{"compound": "Pd4Ni", "space_group": "I4/m, no. 87", "method": "r2SCAN", "magnetic moment per formula unit [μB]": 2.43}
{"compound": "Pd3Ge", "space_group": "Pbam, no. 55", "method": "r2SCAN", "magnetic moment per formula unit [μB]": 0.00}
{"compound": "Cs2VF4", "space_group": "I4/mmm", "method": "PBEsol", "total magnetic moment per formula unit [μB]": 0.00}
{"compound": "Zn5TeSe4", "space_group": "I-4, no. 82", "method": "r²SCAN+rVV10", "total spin moment [μB/formula unit]": 0.00}
{"compound": "B19 TiAu", "method": "PBEsol", "remark": "other calculations of this phase find no net moment", "net moment [μB/formula unit]": 0.50}
{"compound": "VMnB4", "space_group": "Pmmm", "method": "PBE", "total spin moment [μB per formula unit]": 0.00}
{"compound": "CuAg2Zn3", "space_group": "P4/mmm, no. 123", "method": "PBEsol", "total magnetization per formula unit [Bohr magnetons]": 0.00}
{"compound": "Fe3CoB4", "space_group": "Pm, no. 6", "method": "BLYP", "remark": "other calculations of this phase find no net moment", "magnetic moment per formula unit [μB]": 3.53}
{"compound": "RuCo4NiCu2", "space_group": "Immm", "method": "PBEsol", "remark": "another spin order may be lower", "total magnetic moment [μB per formula unit]": 6.85}
{"compound": "V12IrSn3", "space_group": "Pmmm, no. 47", "method": "r2SCAN", "magnetic moment per formula unit [μB]": 0.00}
{"compound": "TiV2N", "space_group": "I4/mmm", "method": "r2SCAN", "total spin moment [μB per formula unit]": 0.00}
{"compound": "Ni2In4O9", "space_group": "Cmcm, no. 63", "method": "r²SCAN+U", "total magnetic moment [μB per formula unit]": 0.00}
{"compound": "Y3HfN4", "space_group": "R-3m, no. 166", "method": "r2SCAN", "magnetic moment [μB/formula unit]": 0.00}
{"compound": "Ta8Sn", "space_group": "Immm, no. 71", "method": "r2SCAN", "total magnetic moment [μB/formula unit]": 0.00}
{"compound": "EuCd2P2", "space_group": "P-3m1, no. 164", "method": "PBEsol", "total magnetic moment [μB per formula unit]": 7.0}
{"compound": "Ti4CN3", "space_group": "Pm-3m, no. 221", "method": "LDA", "total magnetization per formula unit [Bohr magnetons]": 0.00}